Computed values

Crystal & Space group & Method & Remark & Result \\
\hline
ZrTaNb4N6 & C2/m & PET-OMat-S (machine-learned potential) & - & volume of the conventional unit cell (Z = 2) 269.0 Å³ \\
KEuPSe4 & P21/m, No. 11 & r2SCAN+D3 & - & cell volume V 397.6 Å³; number of formula units Z 2 \\
CsI & Amm2, No. 38 & DFT-PBE & - & cell volume V (Z = 20) 9369 Å³; volume per atom 234.2 Å³ \\
GdNiO2 & P4/mmm, No. 123 & DFT-PBEsol & - & cell volume (Z = 1) 46.02 Å³ \\
AgNbO3 & C2/c, No. 15 & DFT-PBE & - & conventional cell volume 689.2 Å³; number of atoms in the cell 40 \\
MgCo2Sn & Fm-3m & DFT-r2SCAN & - & unit cell volume (16 atoms) 229.8 Å³ \\
Li2TaSbO6 & R3, No. 146 & MACE-MPA-0 (machine-learned potential) & - & unit-cell volume (hexagonal axes, 30 atoms) 325.2 Å³ \\
KAl2TaO6 & R-3 & DFT-HSE06 & - & volume of the unit cell (hexagonal axes, 30 atoms) 361.1 Å³ \\
SiP & C2/m, No. 12 & DFT-r2SCAN & - & conventional cell volume 493.2 Å³; number of formula units Z 12 \\
Dy2CO & R-3m, No. 166 & DFT-r2SCAN & - & cell volume V (hexagonal axes, Z = 3) 182.8 Å³ \\
Mg4TiTaN6 & C2 & DFT-r2SCAN & - & unit-cell volume (Z = 2) 244.1 Å³ \\
LiAu2 & Fd-3m, No. 227 & DFT-r2SCAN & - & cell volume V 460.6 Å³; number of atoms in the cell 24 \\
TaV4S8 & Cm & DFT-r2SCAN & - & volume of the conventional unit cell (Z = 2) 472.7 Å³ \\
Mg2GeSe4 & I-4 & r2SCAN+rVV10 & - & volume of the conventional unit cell (Z = 2) 360.8 Å³ \\
HgCoS2 & P63/mmc, No. 194 & MACE-MPA-0 (machine-learned potential) & doubtful: it relaxed to a cell whose proportions differ from the given one's by over 8% & cell volume V 160.2 Å³; number of atoms in the cell 8 \\
Hf8Ru3Pt & P4/mmm & DFT-r2SCAN & - & volume of the conventional unit cell (12 atoms) 223.8 Å³ \\